Simulation summary

We ran DFT (PBE) on Rb2AgTaS4 (Fddd) and found that its conventional cell volume is 2014 Å³, its number of formula units Z is 8 and its volume per atom is 31.46 Å³. When Al3P2As (P3m1, #156) is calculated with DFT (PBEsol), the unit cell volume is 127.5 Å³ and the number of formula units Z is 1. When BaCa6 (R-3) is calculated with AM05, the unit-cell volume (hexagonal axes) is 879.7 Å³ and the number of atoms in the cell is 21. We ran DFT (PBEsol) on Y4AgAl3 (I4/mmm) and found that its unit-cell volume is 367.7 Å³ and its number of formula units Z is 2. We ran DFT (PBE) on AuCuSn8 (C222) and found that its unit cell volume (20 atoms) is 510.1 Å³. We ran r2SCAN+SOC on CaLa2SbN (P4/mmm) and found that its conventional cell volume (Z = 1) is 126.0 Å³ and its volume per atom is 25.21 Å³. When Sn4C3Ge (P-4m2, #115) is calculated with PBE+D3(BJ), the unit cell volume (Z = 1) is 152.4 Å³. When Sr3Ta6Si4O26 (P-62m, #189) is calculated with r2SCAN meta-GGA, the unit cell volume is 527.3 Å³ and the number of atoms in the cell is 39.